First-principles data

When Zr5TiGeN2Te (No. 59) is calculated with DFT-PBEsol, the conventional cell volume (Z = 2) is 331.6 Å³.